Calculated properties

Formula; Space group; Theory; Bulk modulus [GPa]
Au2Ga4Pd; C2/m, #12; DFT-r2SCAN; 88